Simulation summary

When Ta₃NbSiTe₄ (No. 55) is calculated with r²SCAN+rVV10, the density is 8.25 g/cm³, the energy above competing phases is 0 meV/atom, the cohesive energy is 5.79 eV/atom and the states at Fermi level is 0.09 per eV per atom. When LaTcSi3 (I4mm) is calculated with PBEsol, quasi-harmonic to first order, the mean linear thermal expansion at 300 K by PBEsol is 8.5 10⁻⁶/K, the mean linear thermal expansion from 300 to 1000 K by PBEsol is 9.2 10⁻⁶/K and the mean Grüneisen parameter at 300 K by PBEsol is 1.37.